Computed values

Sr2ClF3 (space group #164)
functional: DFT-r2SCAN
formation enthalpy: -3.87 eV per atom